Computed values

## Ta6O13(TeO3)2 (P63/m), C on O's site, site 12i at 0.06 0.63 0.56
r2SCAN+rVV10 with HSE06 band edges results
remark: further charges may be stable
zero phonon line (hole capture at charge -2): 2.29 eV
relaxation energy (hole capture at charge -2): 0.79 eV
mean phonon energy (hole capture at charge -2): 63 meV
lower bound on the Huang Rhys factor (hole capture at charge -2): 12.5
emission peak if radiative (hole capture at charge -2): 1.50 eV

## Hf<sub>2</sub>TiS<sub>6</sub> (C2/m), H interstitial defect
r2SCAN+rVV10 with HSE06 band edges results
remark: further charges may be stable
zero phonon line (hole capture at charge 0): 1.16 eV

## CdBeSe<sub>2</sub> (Pna2<sub>1</sub>), Se-on-Cd antisite defect
r2SCAN with HSE06 band edges results
zero phonon line (hole capture at charge -1): 1.80 eV
relaxation energy (hole capture at charge -1): 0.83 eV
mean phonon energy (hole capture at charge -1): 20 meV
lower bound on the Huang Rhys factor (hole capture at charge -1): 41.0
classical barrier to nonradiative capture (hole capture at charge -1): 0.29 eV
emission peak if radiative (hole capture at charge -1): 0.97 eV

## olivine-type Mg<sub>2</sub>GeSe<sub>4</sub>, missing Mg atom, Wyck. 4c, x/a = 0.23, y/b = 0.25, z/c = 0.5
r2SCAN with HSE06 band edges results
remark: further charges may be stable
zero phonon line (electron capture at charge -1): 1.44 eV
relaxation energy (electron capture at charge -1): 0.40 eV
mean phonon energy (electron capture at charge -1): 26 meV
lower bound on the Huang Rhys factor (electron capture at charge -1): 15.7
classical barrier to nonradiative capture (electron capture at charge -1): 0.67 eV
emission peak if radiative (electron capture at charge -1): 1.04 eV